DFT results

| Formula | Space group | Theory | Result |
|---|---|---|---|
| C8H24Cl2AuN4O8 | P-1 | r2SCAN+rVV10 | volume of the conventional unit cell (47 atoms) 417.0 Å³; volume per atom 8.873 Å³ |
| GeN4SiSn | Pm | DFT-PBE | volume of the conventional unit cell (14 atoms) 183.6 Å³ |
| Cu2Ge2MoTe5 | P-1 | r2SCAN+rVV10 | volume of the conventional unit cell (80 atoms) 2057 Å³ |
| Cs2F6RbY | Fm-3m | DFT (LDA) | volume of the conventional unit cell (40 atoms) 827.8 Å³ |
| TaTi5C3 | P31m | DFT-r2SCAN | volume of the conventional unit cell (Z = 1) 119.6 Å³ |
| SnSiO4 | Cmmm | DFT (LDA) | volume of the conventional unit cell 118.3 Å³; number of formula units Z 2 |
| Ba2Cu2O6Ru | Cm | r2SCAN+U | volume of the conventional unit cell (Z = 2) 312.0 Å³; volume per atom 14.18 Å³ |
| Ge3Si2Sn | P3m1 | DFT-PBEsol | volume of the conventional unit cell 142.5 Å³; number of formula units Z 1 |
| Co2FeMnNi6 | Pm | DFT-PBEsol | volume of the conventional unit cell (Z = 1) 105.0 Å³ |
| Al4GaSb5 | Imm2 | DFT-PBEsol | volume of the conventional unit cell 583.9 Å³; number of formula units Z 2 |
| Fe3Ge4RhY2 | P-4m2 | DFT-r2SCAN | volume of the conventional unit cell 170.0 Å³; number of atoms in the cell 10 |
| Fe2Mn3O12Ta2 | P1 | DFT-r2SCAN | volume of the conventional unit cell (Z = 1) 212.2 Å³ |